{"formula": "Cl4Cs2Fe", "sg": "I4/mmm", "xc": "GGA-PBEsol", "remark": "other calculations of this phase find no net moment", "net moment [μB/formula unit]": 4.00}
{"formula": "Lu2OSe2", "sg": "P21/c", "xc": "r2SCAN+rVV10", "net moment [μB/formula unit]": 0.00}
{"formula": "Ge5Te6", "sg": "C2/c", "xc": "HSEsol", "net moment [μB per formula unit]": 0.00}
{"formula": "Zr15MnSi16", "sg": "C2", "xc": "r²SCAN", "remark": "the magnetic order is undecided", "net moment per formula unit [μB]": 3.67}
{"formula": "Br4Cl2Li2Re", "sg": "P-1", "xc": "DD-r2SCANH", "remark": "not the ground state", "magnetic moment [μB per formula unit]": 3.00}
{"formula": "B8Cu16Ga7S32Tl", "sg": "P-4", "xc": "r2SCANh", "magnetic moment [μB/formula unit]": 0.00}
{"formula": "BaO6Rb3SrTa", "sg": "C2", "xc": "r²SCAN", "magnetic moment per formula unit [μB]": 0.00}
{"formula": "BiTe2Tl", "sg": "P6_3/mmc", "xc": "r2SCAN+rVV10", "net magnetic moment per formula unit [μB]": 0.00}
{"formula": "SrCa7Mn5Ti3O23", "sg": "P1", "xc": "r2SCAN+U", "total magnetic moment [μB per formula unit]": 17.00}
{"formula": "BaGa2S6Si", "sg": "P1", "xc": "HSE06", "total magnetic moment per formula unit [μB]": 0.00}
{"formula": "AgCs2F6Hg", "sg": "I4/mmm", "xc": "r2SCAN+rVV10", "net magnetic moment [μB per formula unit]": 0.00}
{"formula": "CsTlCrCl6", "sg": "P312", "xc": "r2SCAN+U+rVV10", "total magnetic moment per formula unit [μB]": 2.00}
{"formula": "B10CaLa2O19", "sg": "C2", "xc": "r²SCAN", "net moment per formula unit [μB]": 0.00}
{"formula": "RbPO2F2", "sg": "Pnma", "xc": "r²SCAN", "magnetic moment per formula unit [μB]": 0.00}
{"formula": "ScAu2In", "sg": "Fm-3m", "xc": "r²SCAN", "total magnetic moment [μB per formula unit]": 0.00}
{"formula": "B3Ga7", "sg": "R-3", "xc": "r²SCAN", "magnetic moment [μB per formula unit]": 0.00}